Calculated properties

## GdSiO (C2/m)
TASK results
total magnetization: 0.00 μB per formula unit

## orthorhombic BiCoO3 (Pnma, No. 62)
PBE+U results
total magnetization: 0.00 μB per formula unit

## orthorhombic MnAgIn2Se2S2 (Fmm2, No. 42)
hybrid DFT (HSE06) results
remark: another spin order may be lower
total magnetization: 4.67 μB per formula unit

## monoclinic Mn2FeNi2 (C2/m, No. 12)
DFT (PBEsol) results
remark: another spin order may be lower
total magnetization: 3.32 μB per formula unit

## orthorhombic PdRuOs4 (Cmme, No. 67)
WC results
remark: doubtful
total magnetization: 0.01 μB per formula unit

## trigonal ScTa4C3F (P-3m1, No. 164)
DFT (r2SCAN) results
total magnetization: 0.00 μB per formula unit

## rhombohedral Sm2Cr2Co15 (R-3m, No. 166)
DFT (r2SCAN) results
remark: 4f moments left out
total magnetization: 23.07 μB per formula unit

## triclinic Li15W4O20 (P-1, No. 2)
r²SCAN+U results
remark: the magnetic order is undecided
total magnetization: 1.00 μB per formula unit

## rhombohedral Tl6UO12 (R-3, No. 148)
DFT (PBEsol) results
total magnetization: 0.00 μB per formula unit

## orthorhombic BiCu(CO3)2 (P212121, No. 19)
r²SCAN+rVV10 results
total magnetization: 0.00 μB per formula unit

## tetragonal Mg3Ga6As8 (P-42m, No. 111)
DFT (r2SCAN) results
total magnetization: 0.00 μB per formula unit

## MgPo (F-43m)
r²SCAN+rVV10 results
total magnetization: 0.00 μB per formula unit

## Pb3HfO8 (C2/m)
hybrid DFT (HSE06) results
total magnetization: 0.00 μB per formula unit

## Zn2SiS4 (I-42m)
hybrid DFT (HSE06) results
total magnetization: 0.00 μB per formula unit

## monoclinic Sc5Ta3N10 (C2/m, No. 12)
DFT (r2SCAN) results
total magnetization: 0.00 μB per formula unit

## trigonal Sr5Ta4O15 (P-3m1, No. 164)
r²SCANh results
total magnetization: 0.00 μB per formula unit

## triclinic Cu2Hg2Cd2In2SnS9 (P1, No. 1)
r²SCAN+rVV10 results
total magnetization: 0.00 μB per formula unit

## Cu2Si4O9 (P21/c)
r²SCAN+U+rVV10 results
total magnetization: 0.00 μB per formula unit

## tetragonal MnPd14Au (P4/mmm, No. 123)
DFT (r2SCAN) results
total magnetization: 8.85 μB per formula unit

## rhombohedral CoRh3O6 (R3, No. 146)
DFT (r2SCAN) results
remark: the magnetic order is undecided
total magnetization: 0.00 μB per formula unit

## Ca2MoCuN2 (Pmmm)
DFT (r2SCAN) results
remark: doubtful: two programs disagree under PBEsol; another spin order may be lower
total magnetization: 2.40 μB per formula unit

## tetragonal HgBeS2 (I-42d, No. 122)
hybrid DFT (HSE06) results
total magnetization: 0.00 μB per formula unit

## EuFe2PAs (I4mm)
WC results
remark: another spin order may be lower
total magnetization: 6.80 μB per formula unit

## La2Rh3Ni2B4 (Fmmm)
DFT (PBE) results
total magnetization: 0.00 μB per formula unit